GGA-PBEsol run on LaYAc2Sb2 (P-4m2) finished: unit-cell volume = 199.0 Å³, number of atoms in the cell = 6
GGA-PBE run on OsBe (#221) finished: unit-cell volume (2 atoms) = 21.98 Å³
MS-B86bl run on NbS (P-6m2) finished: unit-cell volume (2 atoms) = 30.95 Å³
r²SCAN run on Nb2Ir2GaSb (#122) finished: unit-cell volume (24 atoms) = 455.0 Å³
rVV10 run on NbGeSe (#129) (remark: doubtful: the cells may differ in a second way, such as a distortion that only some of them made, so their differences needn't come from the stated change) finished: unit-cell volume = 112.0 Å³, number of formula units Z = 2
HSE run on Ca2Cu3Mn3Tc8O24 (#200) finished: unit-cell volume (40 atoms) = 430.0 Å³, volume per atom = 10.75 Å³
SevenNet-l3i5 (machine-learned potential) run on GeBi2Se2Te2 (Imm2) finished: unit-cell volume = 444.0 Å³, number of atoms in the cell = 14
r²SCAN+rVV10 run on LiAlCr4Te8 (#216) finished: unit-cell volume = 1487 Å³, number of formula units Z = 4, volume per atom = 26.56 Å³
rSCAN run on NaLiO (#216) finished: unit-cell volume = 136.5 Å³, number of formula units Z = 4, volume per atom = 11.37 Å³
GGA-PBEsol run on GdCd2 (#191) finished: unit-cell volume = 70.69 Å³, number of formula units Z = 1
GGA-PBEsol run on Be3ZnTe3S (R3m) finished: unit-cell volume (hexagonal axes) = 511.3 Å³, number of atoms in the cell = 24, volume per atom = 21.30 Å³
MACE-MPA-0 (machine-learned potential) run on AuInTe2 (P3m1) finished: unit-cell volume (Z = 1) = 143.8 Å³
r²SCAN+D3(BJ) run on Hf2Pt2Se7Te (#6) finished: unit-cell volume = 285.5 Å³, number of atoms in the cell = 12
PET-OMAD-S (machine-learned potential) run on HfZr2TiN4 (Cmmm) finished: unit-cell volume = 178.0 Å³, number of formula units Z = 2, volume per atom = 11.13 Å³
EAM (force field) run on Co2Pt4Ni3 (#12) finished: unit-cell volume = 224.9 Å³, number of formula units Z = 2
r²SCAN run on Cr2Cu5Ga3 (#12) finished: unit-cell volume (Z = 8) = 1018 Å³
GGA-PBEsol run on NaCdIrH6 (#216) finished: unit-cell volume = 328.3 Å³, number of formula units Z = 4, volume per atom = 9.118 Å³
HSE run on Li8Be4Sn3Ge (P-43m) finished: unit-cell volume = 224.7 Å³, number of formula units Z = 1
PET-OMAD-S (machine-learned potential) run on In5P2As2Sb (#160) finished: unit-cell volume (hexagonal axes) = 847.4 Å³, number of atoms in the cell = 30, volume per atom = 28.25 Å³
r²SCAN+rVV10 run on Cs4RbBiNbO3 (#14) finished: unit-cell volume (Z = 4) = 1473 Å³
PET-OMAD-S (machine-learned potential) run on PbSi6C5Ge2 (R3m) finished: unit-cell volume (hexagonal axes, Z = 3) = 590.5 Å³, volume per atom = 14.06 Å³
HSE run on Ni3Zn (Pm-3m) finished: unit-cell volume = 45.24 Å³, number of formula units Z = 1
r²SCAN run on Au9Cu (#10) finished: unit-cell volume = 170.1 Å³, number of formula units Z = 1
GGA-PBE run on TaNb2VO10 (#38) finished: unit-cell volume = 468.0 Å³, number of atoms in the cell = 28
r²SCAN run on LiNiFe2O4 (#119) finished: unit-cell volume (16 atoms) = 144.3 Å³
r²SCAN run on vanadium diiodide (#58) finished: unit-cell volume = 191.0 Å³, number of formula units Z = 2
rev-vdW-DF2 run on indium(III) nitride (#187) finished: unit-cell volume (Z = 1) = 27.32 Å³
r²SCAN+rVV10 run on Y3In (#194) finished: unit-cell volume = 230.2 Å³, number of formula units Z = 2
r²SCAN+rVV10 run on CsNaTcO4 (#82) finished: unit-cell volume = 330.5 Å³, number of atoms in the cell = 14
GGA-PBEsol run on Cd6SeS2Te3 (#157) finished: unit-cell volume = 357.8 Å³, number of formula units Z = 1
r²SCAN run on SrCuN (Pnma) finished: unit-cell volume (Z = 12) = 639.0 Å³, volume per atom = 17.75 Å³
HSE12s run on Au2ZnGa2 (#164) finished: unit-cell volume = 89.88 Å³, number of formula units Z = 1